Task: estimate the r²SCAN result for the (133) orthorhombic Ir5La2B4 surface (Fmmm, #69).
Answer: surface energy γ 1.86 J m⁻²

Q: What does r²SCAN give for tetragonal PtMn2Ta (P4/mmm, #123)?
A: The unscreened Drude ħω_p is 3.88 eV, the minimum Drude plasma frequency over polarization directions is 3.64 eV, the first (lowest) plasmon energy is 13.79 eV, the solar absorptivity of the opaque material is 42 %, the T_vis of a 10 nm film is 14 % and the bandwidth of hyperbolic dispersion is 0.00 eV.

Task: estimate the GGA-PBEsol result for monoclinic MoAs2 (C2/m, #12).
Answer: bulk modulus K 156 GPa

Q: What does r2SCAN+rVV10 give for monoclinic C3H5Cl3MnN2 (C2/c, #15)?
A: The site-averaged Mn spin moment (incl. induced contributions) is 5 Bohr magnetons.

Q: What does r²SCAN give for Y3CSb (Cmcm)?
A: The mean net atomic charge of Y from Bader analysis is 1.52 e, the mean net atomic charge of C from Bader analysis is -2.41 e and the mean net atomic charge of Sb from Bader analysis is -2.05 e.

Task: estimate the r²SCAN result for IrPdPt (C2/m).
Answer: volume 14.7 A^3/atom

Q: What does r2SCAN+SOC give for Rb2KBP2 (C2/c)?
A: The spin splitting of the valence band is 0.00 meV, the coefficient α of the SOC-induced valence-band spin splitting is 0.00 eV Å, the conduction-band spin splitting is 0.00 meV and the spin-splitting coefficient α for conduction electrons is 0.00 eV Å.

Task: estimate the r2SCAN+rVV10 result for BiRu2O5 (P2/m) (remark: the magnetic order is undecided).
Answer: net spin moment 0.05 Bohr magnetons per atom